{"compound": "orthorhombic VCrO4", "space_group": "Cmcm, #63", "system": "temperature: 300, grain: 50, mass of: V, mass: 31.0", "method": "Boltzmann equation in r2SCAN+U, with V's mass set to 31", "average phonon linewidth-to-frequency ratio at 300 K from the r2SCAN+U Boltzmann transport equation with the mass of one element modified [%]": 0.59, "fraction of κL due to wave-like tunneling at 300 K from the r2SCAN+U Boltzmann transport equation with one element's atomic mass altered [%]": 0.80, "relative contribution of four-phonon processes to the scattering of heat-carrying modes at 300 K, from the r²SCAN+U Boltzmann transport equation with the atomic mass of one element modified [%]": 3.4, "Λ50 at 300 K (phonon BTE, r2SCAN+U, mass of one element changed) [nm]": 72.7}